Q: What does r2SCAN with HSE06 band edges give for v(Cu) in Cu2GaBS4 (I-4) (2c site (0, 0.5, 0.25), most favorable growth conditions for this defect)?
A: The formation energy with Fermi level in mid gap is -0.54 eV.

Q: What does r2SCAN+rVV10 give for Ta2Se3 (10-1) deposited on molybdenum phosphide (10-10)?
A: The work of separation is 0.577 J/m², the shortest distance across is 2.51 Å and the contact potential is -0.857 eV.

Task: estimate the r²SCAN result for YScIr2Ga4 (Amm2).
Answer: permittivity at 633 nm (ε1) -3.5 and permittivity at 633 nm (ε2) 18

Q: What does r²SCAN give for Ca8Rh3Au2 (Cmmm)?
A: The mean Bader charge (Ca) is 1.26 e, the mean Bader charge (Rh) is -2.05 e and the mean Bader charge (Au) is -1.96 e.

Q: What does r2SCAN+rVV10 give for La8As3P3N (R-3m)?
A: The resistivity times mean free path along worst axis is 38.4 ×10⁻¹⁶ Ω m² and the spin polarisation of current is -8 %.

Q: What does HSE06+SOC give for conduction electrons in SnSO4 (P-1)?
A: The Seebeck coefficient at 900 K (doping 1e+18 per cm³) is -686 μV/K, the Seebeck coefficient at 900 K (doping 1e+19 per cm³) is -488 μV/K, the Seebeck coefficient at 900 K (doping 1e+20 per cm³) is -295 μV/K and the Seebeck coefficient at 900 K (doping 1e+21 per cm³) is -132 μV/K.

Q: What does r2SCAN+rVV10 with HSE06 band edges give for N(Se) in Mg3Se2S (Cc) (Wyck. 4a, frac. coords. 0.38 0.25 0.63)?
A: The transition level above valence band (0/-1) is 0.92 eV and the transition level below conduction band (0/-1) is 2.93 eV.

Task: estimate the r2SCAN+rVV10 result for C26H22N6 (P-1).
Answer: distance to the next valence band 0.20 eV

Task: estimate the r²SCAN result for Y2ScIn (Cmcm).
Answer: shear modulus 32 GPa and Young's modulus 80 GPa

Task: estimate the HSE06+SOC result for holes in NH4GaF4 (I4/mcm).
Answer: Seebeck coefficient at 600 K (doping 1e+18 per cm³) 779 μV/K and Seebeck coefficient at 600 K (doping 1e+19 per cm³) 581 μV/K

Q: What does HSE06 give for Sc(Hf) in t-HfO2?
A: The transition level above valence band (+1/-1) is 1.48 eV and the transition level below conduction band (+1/-1) is 4.89 eV.

Q: What does r²SCAN give for Y2Si2O7 (P21/m)?
A: The formation energy is -3.47 eV per atom.

Q: What does r2SCAN+rVV10 give for NpI2Br2 (P2/m)?
A: The field gradient Vzz (I) is 20.6 ×10²¹ V/m², the field gradient's asymmetry (I) is 0.19, the quadrupole coupling size (I) is 343 MHz, the highest NQR line (I) is 102 MHz, the field gradient Vzz (Br) is -13.1 ×10²¹ V/m² and the field gradient's asymmetry (Br) is 0.43.

Task: estimate the Boltzmann equation in PET-MAD, on a structure that the potential relaxed and DFT didn't result for ZnPd3O6 (Cmmm) (temperature: 300).
Answer: share of the lattice thermal conductivity that is tunnelling between modes at 300 K by the Boltzmann equation in a learned potential 2.70 %, share of the heat-carrying phonons' scattering that is by four-phonon collisions at 300 K by the Boltzmann equation in a learned potential 12.5 %, free path beyond which half of the heat is carried at 300 K by the Boltzmann equation in a learned potential 32.5 nm, lattice thermal conductivity along a at 300 K by the Boltzmann equation in a learned potential 11.04 W/(m K), lattice thermal conductivity along b at 300 K by the Boltzmann equation in a learned potential 8.42 W/(m K) and lattice thermal conductivity along c at 300 K by the Boltzmann equation in a learned potential 15.72 W/(m K)

Q: What does HSE06 give for C7H4IN (P21/c)?
A: The calculated least direct gap is 3.98 eV, the calculated band gap with spin-orbit coupling is 3.87 eV and the calculated least direct gap with spin-orbit coupling is 3.92 eV.

Q: What does r2SCAN+rVV10 give for KCaBeCl5 (C2/c)?
A: The distance to the next valence band is 0.00 eV.